Calculations on ZrGaSb (space group I4/mmm) with r2SCAN yield a cell volume of 258.4 Å³, a number of atoms in the cell of 12 and a volume per atom of 21.53 Å³.

Calculations on In4GaSb5 (space group #8) with PBE yield a conventional cell volume of 702.4 Å³, a number of formula units Z of 2 and a volume per atom of 35.12 Å³.

Calculations on ZrV3 (space group #225) with SevenNet-0 (machine-learned potential) yield a unit-cell volume (Z = 4) of 252.4 Å³.

Calculations on Cs2TlInF6 (space group #225) with r2SCAN yield a volume of the conventional unit cell (40 atoms) of 845.0 Å³ and a volume per atom of 21.12 Å³.

With MACE-MPA-0 (machine-learned potential), we obtain for Mn2Fe3PdNi4 (space group #99) a conventional cell volume of 122.9 Å³, a number of atoms in the cell of 10 and a volume per atom of 12.29 Å³.

Calculations on GeSi7 (space group #121) with LDA yield a volume of the conventional unit cell of 321.1 Å³ and a number of formula units Z of 2.

With PBEsol, we obtain for PbHgZnTe3 (space group #107) a unit cell volume (Z = 2) of 334.6 Å³.

Calculations on ordered Hg0.5Mg0.5Se (space group #122) with PET-OMat-S (machine-learned potential) yield a unit cell volume of 460.5 Å³, a number of atoms in the cell of 16 and a volume per atom of 28.78 Å³.

With PBE, we obtain for SnSrTi2O6 (space group #99) a unit cell volume of 134.1 Å³, a number of formula units Z of 1 and a volume per atom of 13.41 Å³.

With r2SCAN, we obtain for La3Ge7 (space group #65) a cell volume of 472.4 Å³ and a number of atoms in the cell of 20.

With r²SCAN+rVV10, we obtain for α-NbPd3 a unit cell volume (Z = 2) of 120.8 Å³.

With MACE-MPA-0 (machine-learned potential), we obtain for CsY2TlSe4 (space group #187) a volume of the unit cell of 253.4 Å³ and a number of atoms in the cell of 8.

With PBEsol, we obtain for Sc5Sb4Se (space group #87) a volume of the conventional unit cell of 470.9 Å³, a number of formula units Z of 2 and a volume per atom of 23.55 Å³.

Calculations on LiBa2AgTe2F2 (space group #115) with HSE06 yield a cell volume V (8 atoms) of 200.0 Å³ and a volume per atom of 25.00 Å³.

Calculations on CsMoI4 (space group C2/m) with r²SCAN+rVV10 yield a unit cell volume (36 atoms) of 1531 Å³.

Calculations on Sr2Fe3PoO6 (space group #42) with r2SCAN yield a cell volume of 1884 Å³ and a number of formula units Z of 8.

Calculations on WSeTe (space group #164) with PBE+rVV10L yield a unit cell volume of 139.2 Å³ and a number of atoms in the cell of 6.

With r2SCAN, we obtain for YAl2N3 (space group #36) a cell volume V (24 atoms) of 297.8 Å³ and a volume per atom of 12.41 Å³.

Calculations on LuScTa2O8 (space group #8) with r2SCAN yield a cell volume (24 atoms) of 343.6 Å³ and a volume per atom of 14.31 Å³.

With HSE06, we obtain for BaCdAsF (space group P4/nmm) a unit-cell volume (8 atoms) of 188.8 Å³.

Calculations on NaSr4SnSi2 (space group #140) with r2SCAN yield a unit cell volume (Z = 4) of 1070 Å³ and a volume per atom of 33.45 Å³.

With PBEsol, we obtain for Al2AsSb (space group #122) a unit cell volume of 414.8 Å³ and a number of formula units Z of 4.

With r2SCAN, we obtain for YPdGa (space group Pnma) a unit cell volume of 235.2 Å³ and a number of formula units Z of 4.

Calculations on VMoTaO6 (space group #102) with r2SCAN (remark: not the ground state; doubtful) yield a unit cell volume (Z = 2) of 197.1 Å³.

Calculations on Pd8N (space group #225) with r2SCAN yield a cell volume of 511.9 Å³, a number of formula units Z of 4 and a volume per atom of 14.22 Å³.

Calculations on LiZnBeAlS4 (space group #82) with r2SCAN yield a volume of the unit cell (16 atoms) of 289.1 Å³ and a volume per atom of 18.07 Å³.

With r2SCAN, we obtain for Cd4BeS5 (space group I-4) a volume of the conventional unit cell of 453.0 Å³ and a number of formula units Z of 2.

With r2SCAN, we obtain for Cu2GeS3 (space group Fdd2) a conventional cell volume (Z = 16) of 1753 Å³ and a volume per atom of 18.26 Å³.

Calculations on ordered Sn0.5Si0.5C (space group #186) with SevenNet-l3i5 (machine-learned potential) yield a conventional cell volume (8 atoms) of 105.8 Å³.

Calculations on rock-salt MgS (space group Fm-3m) with PET-OMAD-S (machine-learned potential) yield a unit cell volume of 138.8 Å³ and a number of formula units Z of 4.

With r2SCAN, we obtain for SrB2C6 (space group #191) a volume of the conventional unit cell of 112.1 Å³ and a number of formula units Z of 1.

Calculations on SrCa3SiGe (space group #6) with N12 yield a unit cell volume of 330.5 Å³ and a number of formula units Z of 2.